First-principles data

DFT-r2SCAN run on Ni3 Pt2 Rh3 (Pmmm, No. 47) finished: ⟨q_Bader⟩(Ni) = 0.34 e, ⟨q_Bader⟩(Rh) = 0.00 e, ⟨q_Bader⟩(Pt) = -0.50 e
DFT-r2SCAN run on Pt2 Ta1 V5 (P4̄m2, No. 115) finished: ⟨q_Bader⟩(Ta) = 0.71 e, ⟨q_Bader⟩(V) = 0.77 e, ⟨q_Bader⟩(Pt) = -2.28 e
DFT-r2SCAN run on BaSrYNbO6 (F-43m) finished: ⟨q_Bader⟩(Ba) = 1.58 e, ⟨q_Bader⟩(Sr) = 1.66 e, ⟨q_Bader⟩(Y) = 2.20 e, ⟨q_Bader⟩(Nb) = 2.88 e, ⟨q_Bader⟩(O) = -1.39 e
r2SCAN+rVV10 run on C₁₂H₁₀Br₂CdN₄S₂ (C2/c, No. 15) finished: ⟨q_Bader⟩(Cd) = 1.06 e, ⟨q_Bader⟩(C) = 0.27 e, ⟨q_Bader⟩(N) = -1.37 e, ⟨q_Bader⟩(H) = 0.23 e, ⟨q_Bader⟩(S) = 0.12 e, ⟨q_Bader⟩(Br) = -0.64 e
r2SCAN+rVV10 run on Cl6 Ga1 K1 Zr1 (P4₂nm, No. 102) finished: ⟨q_Bader⟩(K) = 0.87 e, ⟨q_Bader⟩(Ga) = 0.80 e, ⟨q_Bader⟩(Zr) = 2.46 e, ⟨q_Bader⟩(Cl) = -0.69 e
r2SCAN+rVV10 run on Bi2 In5 Sn1 (Pbam, No. 55) finished: ⟨q_Bader⟩(In) = 0.10 e, ⟨q_Bader⟩(Sn) = -0.01 e, ⟨q_Bader⟩(Bi) = -0.26 e
DFT-r2SCAN run on Ca1 Ga1 Ru1 (P4/nmm, No. 129) finished: ⟨q_Bader⟩(Ca) = 1.33 e, ⟨q_Bader⟩(Ru) = -0.94 e, ⟨q_Bader⟩(Ga) = -0.38 e
DFT-r2SCAN run on Sc5HfN6 (C2/m) finished: ⟨q_Bader⟩(Sc) = 1.84 e, ⟨q_Bader⟩(Hf) = 2.28 e, ⟨q_Bader⟩(N) = -1.91 e
DFT-r2SCAN run on Cs1 In5 S8 (C2/m, No. 12) finished: ⟨q_Bader⟩(Cs) = 0.84 e, ⟨q_Bader⟩(In) = 1.43 e, ⟨q_Bader⟩(S) = -1.00 e
r2SCAN+U run on Rb3U3Ge2O13 (P-62c) finished: ⟨q_Bader⟩(Rb) = 0.88 e, ⟨q_Bader⟩(U) = 2.91 e, ⟨q_Bader⟩(Ge) = 2.49 e, ⟨q_Bader⟩(O) = -1.26 e
r2SCAN+U run on F6 K1 Pu1 Rb2 (C2/m, No. 12) finished: ⟨q_Bader⟩(Rb) = 0.91 e, ⟨q_Bader⟩(K) = 0.89 e, ⟨q_Bader⟩(Pu) = 2.27 e, ⟨q_Bader⟩(F) = -0.83 e
DFT-r2SCAN run on Cs1 Mo2 O8 Pr1 (Pccm, No. 49) finished: ⟨q_Bader⟩(Cs) = 0.92 e, ⟨q_Bader⟩(Pr) = 2.33 e, ⟨q_Bader⟩(Mo) = 2.73 e, ⟨q_Bader⟩(O) = -1.09 e
DFT-r2SCAN run on Ge1 S5 Y2 (P2₁/c, No. 14) finished: ⟨q_Bader⟩(Y) = 2.06 e, ⟨q_Bader⟩(Ge) = 1.42 e, ⟨q_Bader⟩(S) = -1.11 e
DFT-r2SCAN run on SrNiZn2 (Cmcm) finished: ⟨q_Bader⟩(Sr) = 1.31 e, ⟨q_Bader⟩(Ni) = -0.70 e, ⟨q_Bader⟩(Zn) = -0.30 e
DFT-r2SCAN run on Rh6 Ta1 Zr5 (C2/m, No. 12) finished: ⟨q_Bader⟩(Zr) = 1.63 e, ⟨q_Bader⟩(Ta) = 1.38 e, ⟨q_Bader⟩(Rh) = -1.59 e
DFT-r2SCAN run on H8 K2 Sr1 Zn2 (R3̄m, No. 166) finished: ⟨q_Bader⟩(K) = 0.81 e, ⟨q_Bader⟩(Sr) = 1.58 e, ⟨q_Bader⟩(Zn) = 0.62 e, ⟨q_Bader⟩(H) = -0.55 e